{"compound": "CaScPd2Ga2", "space_group": "P-3m1", "method": "r²SCAN", "Fermi-level DOS projected onto Ca 3d orbitals (per eV per Ca atom)": 0.31, "Fermi-level DOS projected onto Sc 3d orbitals (per eV per Sc atom)": 0.80, "Fermi-level DOS projected onto Pd 4d orbitals (per eV per Pd atom)": 0.22, "Fermi-level DOS projected onto Ga 4s orbitals (per eV per Ga atom)": 0.031, "Fermi-level DOS projected onto Ga 4p orbitals (per eV per Ga atom)": 0.86}
{"compound": "Zr4CoPd", "space_group": "P4/mcc", "method": "r²SCAN", "interband ε_2 averaged over 800–2500 nm": 59}